Simulation summary

At the r2SCAN level, CrFe14Si (chromium iron silicide) (space group Cmmm, #65) shows a (ρλ)_max (worst transport axis) of 16.0 ×10⁻¹⁶ Ω m² and a transport spin polarization of 59 %. At the r2SCAN+rVV10 level, BaPdBi2 intermetallic (space group Cmcm, #63) shows a (ρλ)_max (worst transport axis) of 64.7 ×10⁻¹⁶ Ω m². At the r2SCAN level, BaNiIn4 intermetallic (space group Pmma, #51) shows a (ρλ)_max (worst transport axis) of 26.5 ×10⁻¹⁶ Ω m². According to r2SCAN, Cr6BC3 (space group Amm2, #38) has a (ρλ)_max (worst transport axis) of 66.3 ×10⁻¹⁶ Ω m². According to r2SCAN, La5CoRh intermetallic (space group P21/m, #11) has a (ρλ)_max (worst transport axis) of 55.6 ×10⁻¹⁶ Ω m² and a transport spin polarization of 3 %. At the r2SCAN level, Pd4Sb (palladium antimonide) (space group P-1, #2) shows a (ρλ)_max (worst transport axis) of 16.4 ×10⁻¹⁶ Ω m². According to r2SCAN, Ba4Au2Zn intermetallic (space group Cm, #8) has a (ρλ)_max (worst transport axis) of 49.5 ×10⁻¹⁶ Ω m² and a transport spin polarization of -13 %. At the r2SCAN level, Co4Ga3Ge (cobalt gallium germanide) (space group R3, #146) shows a (ρλ)_max (worst transport axis) of 21.5 ×10⁻¹⁶ Ω m² and a transport spin polarization of 47 %. At the r2SCAN level, Ca2Ag3F8 (calcium silver fluoride) (space group C2/m, #12) shows a (ρλ)_max (worst transport axis) of 130 ×10⁻¹⁶ Ω m² and a transport spin polarization of -100 %. According to r2SCAN, La2YPt2AgIn3 (space group Amm2, #38) has a (ρλ)_max (worst transport axis) of 44.4 ×10⁻¹⁶ Ω m². According to r2SCAN, LaAu2Zn5 (space group Immm) has a (ρλ)_max (worst transport axis) of 17.6 ×10⁻¹⁶ Ω m². At the r2SCAN level, Ta3Pd7Au2 (space group I4/mmm) shows a (ρλ)_max (worst transport axis) of 44.2 ×10⁻¹⁶ Ω m². At the r2SCAN level, NiGaAl4 intermetallic (space group I41/amd, #141) shows a (ρλ)_max (worst transport axis) of 15.8 ×10⁻¹⁶ Ω m². According to r2SCAN+rVV10, SrCa3Pd intermetallic (space group Pmn21, #31) has a (ρλ)_max (worst transport axis) of 46.4 ×10⁻¹⁶ Ω m². According to r2SCAN, CaIrP (calcium iridium phosphide) (space group Pmc21, #26) has a (ρλ)_max (worst transport axis) of 45.4 ×10⁻¹⁶ Ω m². According to r2SCAN+rVV10, La5As4Se (space group C2/m, #12) has a (ρλ)_max (worst transport axis) of 41.5 ×10⁻¹⁶ Ω m².